DFT results

formula & symmetry & system & method & remark & result \\
\hline
Ba2Cu(PO4)2 & C2/m, #12 & evaluated at temperature T = 300 K & r2SCAN & - & lattice thermal conductivity 3.0 W/(m K); isotopically pure lattice thermal conductivity 3.0 W/(m K); lattice thermal conductivity in 100 nm grains 2.2 W/(m K); lattice thermal diffusivity 1.7 mm²/s; isochoric heat capacity 1.81 MJ/(m³ K); heat capacity weighted anharmonic linewidth percent of frequency 2.5 \\
tetragonal Fe3B & I-4 & at 600 K & r2SCAN & metallic, and in good metals electrons carry most of the heat; the lattice part leaves out scattering by electrons, so may be too high & lattice thermal conductivity (a) 4.7 W/(m K); lattice thermal conductivity (b) 4.7 W/(m K); lattice thermal conductivity (c) 5.4 W/(m K) \\
O3-NaRhO2 & - & evaluated at temperature T = 600 K & r2SCAN & - & lattice thermal conductivity (a) 22 W/(m K); lattice thermal conductivity (b) 22 W/(m K); lattice thermal conductivity (c) 4.0 W/(m K) \\
tetragonal lanthanum oxyfluoride & - & evaluated at temperature T = 300 K & r2SCAN & - & lattice thermal conductivity 7.2 W/(m K); isotopically pure lattice thermal conductivity 7.2 W/(m K); lattice thermal conductivity in 100 nm grains 5.2 W/(m K); lattice thermal diffusivity 3.2 mm²/s; isochoric heat capacity 2.24 MJ/(m³ K); heat capacity weighted anharmonic linewidth percent of frequency 2.4 \\
wurtz-stannite Cu2MgSiSe4 & - & evaluated at temperature T = 300 K & r2SCAN & - & lattice thermal conductivity 3.5 W/(m K); isotopically pure lattice thermal conductivity 3.5 W/(m K); lattice thermal conductivity in 100 nm grains 1.7 W/(m K); lattice thermal diffusivity 2.0 mm²/s; isochoric heat capacity 1.74 MJ/(m³ K); heat capacity weighted anharmonic linewidth percent of frequency 2.3 \\
Sr6CaSn(BO3)6 & R-3, #148 & evaluated at temperature T = 600 K & r2SCAN & - & lattice thermal conductivity (a) 1.0 W/(m K); lattice thermal conductivity (b) 1.0 W/(m K); lattice thermal conductivity (c) 1.3 W/(m K) \\
Y2TiVO6 & P21/c, #14 & evaluated at temperature T = 600 K & r2SCAN+U & - & lattice thermal conductivity (a) 2.9 W/(m K); lattice thermal conductivity (b) 3.0 W/(m K); lattice thermal conductivity (c) 2.7 W/(m K) \\
In3AsSe3 & Cm, #8 & evaluated at temperature T = 300 K & r2SCAN+rVV10 & - & lattice thermal conductivity 2.4 W/(m K); isotopically pure lattice thermal conductivity 2.5 W/(m K); lattice thermal conductivity in 100 nm grains 1.7 W/(m K); lattice thermal diffusivity 1.8 mm²/s; isochoric heat capacity 1.36 MJ/(m³ K); heat capacity weighted anharmonic linewidth percent of frequency 1.9 \\
breyite (CaSiO3) & P-1 & at 600 K & r2SCAN & - & lattice thermal conductivity (a) 1.8 W/(m K); lattice thermal conductivity (b) 1.8 W/(m K); lattice thermal conductivity (c) 1.8 W/(m K) \\
CuGa5Se8 & P-42m & at 300 K & r2SCAN & - & lattice thermal conductivity 6.5 W/(m K); isotopically pure lattice thermal conductivity 6.6 W/(m K); lattice thermal conductivity in 100 nm grains 3.4 W/(m K); lattice thermal diffusivity 4.0 mm²/s; isochoric heat capacity 1.64 MJ/(m³ K); heat capacity weighted anharmonic linewidth percent of frequency 0.95 \\
BaLa2WO7 & P21/c, #14 & evaluated at temperature T = 300 K & r2SCAN & - & lattice thermal conductivity 2.2 W/(m K); isotopically pure lattice thermal conductivity 2.2 W/(m K); lattice thermal conductivity in 100 nm grains 1.7 W/(m K); lattice thermal diffusivity 0.97 mm²/s; isochoric heat capacity 2.29 MJ/(m³ K); heat capacity weighted anharmonic linewidth percent of frequency 2.8 \\
BaCaMgBi2 & Cmc21, #36 & evaluated at temperature T = 300 K & r2SCAN+rVV10 & - & lattice thermal conductivity (a) 2.5 W/(m K); lattice thermal conductivity (b) 1.8 W/(m K); lattice thermal conductivity (c) 1.5 W/(m K) \\